With optB88-vdW, we obtain for monoclinic CaSr2BaSe2S2 (P2/m) a cell volume per atom of 30 A^3/atom.